## NaPb<sub>4</sub>S<sub>5</sub> (#71), (010) surface plane
r2SCAN+rVV10 results
γ<sub>surf</sub>: 0.38 J/m2

## Hg<sub>3</sub>BeTe<sub>4</sub> (#215), (100) surface plane
r2SCAN+rVV10 results
γ<sub>surf</sub>: 0.27 J/m2